Computed values

At the HSE06, as a correction to r2SCAN+rVV10 level, cubic calcium polonide (100) (space group Fm-3m, #225) shows a HSE06 depth of the valence band maximum below the vacuum level of 4.68 eV and a HSE06 electron affinity of the most stable surface of 2.75 eV. At the PBEsol+D3(BJ) level, triclinic MgGaAlSe2STe (space group P1, #1) (remark: doubtful) shows an electron effective mass m* of 0.24 m0. At the r2SCAN+U level, tetragonal Cs3NiF7 (space group P4/mbm, #127) shows a highest longitudinal-optic (LO) polar mode frequency of 662 cm^-1. At the r2SCAN level, a random alloy of Ti1.5Cr0.5GeC (space group P63/mmc) shows a mixing energy of 19.5 meV atom⁻¹, an alloy interaction parameter of 0.208 eV per shared site, a ρ of 5.87 g/cc and a (V − V_Vegard)/V_Vegard of -0.4 %. At the r2SCAN level, La5InSn3 (space group P63/mcm) shows a La 5d orbital occupancy per atom of 2.1, a DOS-weighted average of E − EF over occupied La 5d states of -1.52 eV, a La 4f orbital occupancy per atom of 0.1, a DOS-weighted average of E − EF over occupied La 4f states of -0.97 eV, an In 5s orbital occupancy per atom of 1.2 and a DOS-weighted average of E − EF over occupied In 5s states of -5.25 eV. According to r2SCAN, YScWO6 (space group P-31c) has a ⟨q_Bader⟩(Y) of 2.35 e, a ⟨q_Bader⟩(Sc) of 2.10 e, a ⟨q_Bader⟩(W) of 3.15 e and a ⟨q_Bader⟩(O) of -1.27 e. According to HSE06, double perovskite Ba2CaOsO6 has a theoretical minimum direct band gap of 1.19 eV. According to r2SCAN, CdGa2O4 (space group R3m) has a bulk modulus B0 of 177 GPa. According to r2SCAN, trigonal PtAu2Cu9 (space group P-3m1, #164) has a lowest zone-center optical phonon frequency (negative if imaginary) of 70.74 cm^-1. According to r2SCAN+rVV10, orthorhombic C7NClF4 (space group Pca2_1, #29) has an electron effective mass along a of 3.0 m0, a me* along c of 4.1 m0 and an electron effective mass along b of 5.1 m0. At the rVV10 level, C46H26Br6N8O12 (space group P-1) shows a theoretical band gap of 1.28 eV. According to r2SCAN+rVV10 with HSE06 band edges, Ta2O5 (100)/InGaN2 (010) [wurtzite (10-10)] has an Ev(Ta2O5) - Ev(InGaN2) of -1.92 eV and an Ec(Ta2O5) - Ec(InGaN2) of 1.17 eV. At the r2SCAN+rVV10 level, Tl2LaInCl6 (space group P21/c) shows a Vzz(In) of 2.32 ×10²¹ V/m², an EFG asymmetry (In) of 0.54, a magnitude of CQ(In) of 43.3 MHz and a highest In NQR frequency of 7.04 MHz. According to r2SCAN with HSE06 band edges, Br on the S site in monoclinic CuPt2S4 (space group P2/m, #10) (lattice site 2m, (x, y, z) = (0.25, 0, 0.76), growth environment most conducive to this defect) has a defect formation energy at mid-gap of 1.18 eV. According to r2SCAN+rVV10, triclinic VSiTe3 (space group P-1, #2) has a m(V) of 2.10 Bohr magnetons. According to r2SCAN, orthorhombic ScHfGe4 (space group Amm2, #38) has an interband ε2 at 3 eV of 19 and an interband ε2 at 5 eV of 13. At the r2SCAN level, monoclinic CoNbS2 (space group P2_1/c, #14) shows a Co 3d projected DOS at the Fermi level (states/eV per Co atom) of 0.33, a Nb 4d projected DOS at the Fermi level (states/eV per Nb atom) of 0.32 and a S 3p projected DOS at the Fermi level (states/eV per S atom) of 0.061. According to PBEsol, triclinic K3LuBrCl5 (space group P1, #1) (remark: without LO-TO splitting) has a highest optical phonon frequency at Γ of 263 cm^-1. At the r2SCAN level, monoclinic Pd3Pt2Ga2 (space group C2/m, #12) shows a DOS at the Fermi level of 0.45 per eV per atom. At the r2SCAN+U level, cubic V2MoO7 (space group P2_13, #198) shows an atomic volume of 16.6 Å^3/atom. At the r2SCAN level, hexagonal scandium(II) oxide (space group P6_3/m, #176) shows a Sc–O nearest-neighbor distance of 2.06 Å. At the r2SCAN + spin-orbit coupling level, electrons in Na2PtS2 (space group Cmc21) shows a Seebeck coefficient (1e+18 cm⁻³ doping, 300 K) of -587 μV K⁻¹, a Seebeck coefficient (1e+19 cm⁻³ doping, 300 K) of -390 μV K⁻¹, a Seebeck coefficient (1e+20 cm⁻³ doping, 300 K) of -202 μV K⁻¹ and a Seebeck coefficient (1e+21 cm⁻³ doping, 300 K) of -64 μV K⁻¹. At the r2SCAN level, cubic holmium hydride oxide (space group F-43m, #216) shows a vibrational Helmholtz energy A_vib at 50 K of 103 meV atom⁻¹, a vibrational Helmholtz energy A_vib at 100 K of 101 meV atom⁻¹, a vibrational Helmholtz energy A_vib at 200 K of 93 meV atom⁻¹, a vibrational Helmholtz energy A_vib at 298 K of 78 meV atom⁻¹, a vibrational Helmholtz energy A_vib at 600 K of 4 meV atom⁻¹ and a vibrational Helmholtz energy A_vib at 1000 K of -144 meV atom⁻¹. At the r2SCAN level, Sr3Ni2Rh7 (space group R-3m) shows a resistivity–mean free path product along the worst axis of 47.4 ×10⁻¹⁶ Ω m². At the r2SCAN level, tetragonal La2Ni4AlSi3 (103) (space group P-4m2, #115) (spin polarization neglected) shows a surface energy γ of 1.37 J m⁻². At the PBEsol+DMFT level, monoclinic Co2Pt (space group Cm, #8) shows a maximum long-time d-shell magnetic moment in the paramagnetic phase of 1.169 Bohr magnetons, a largest instantaneous d-shell magnetic moment of 1.757 Bohr magnetons and a quasiparticle mass renormalisation of 2.562. At the r2SCAN level, monoclinic La2Fe3O7 (space group P2_1, #4) shows a shear modulus of 37 GPa and a modulus of elasticity in tension of 99 GPa. According to r2SCAN+U, triclinic Rb2CoPu3O12 (space group P-1, #2) has a magnitude of CQ(Co) of 45.3 MHz and a highest Co NQR frequency of 9.37 MHz. According to r2SCAN+rVV10, monoclinic Ba3Sn2P4 (space group P2_1/c, #14) has a ⟨q_Bader⟩(Ba) of 1.38 e, a ⟨q_Bader⟩(Sn) of 0.67 e and a ⟨q_Bader⟩(P) of -1.37 e. According to r2SCAN with HSE06 band edges, N on the O site in zircon lutetium vanadate has an ε(1+/0) − Ev of 1.38 eV, an Ec − ε(1+/0) of 3.10 eV, an ε(0/1-) − Ev of 2.26 eV and an Ec − ε(0/1-) of 2.22 eV. According to r2SCAN, orthorhombic Mg2SnGeN4 (space group Pmn2_1, #31) has a Ge a-axis RMS displacement at 298 K of 0.057 Å, a root mean square displacement (RMSD) of Ge along the crystallographic b axis at 298 K of 0.058 Å, a r.m.s. amplitude of thermal vibration of Ge along the c-axis at T = 298 K of 0.058 Å, a N a-axis RMS displacement at 298 K of 0.069 Å, a root mean square displacement (RMSD) of N along the crystallographic b axis at 298 K of 0.067 Å and a r.m.s. amplitude of thermal vibration of N along the c-axis at T = 298 K of 0.070 Å. According to r2SCAN, WFe3 (space group Cmcm) has an atomic volume of 12.5 Å^3/atom.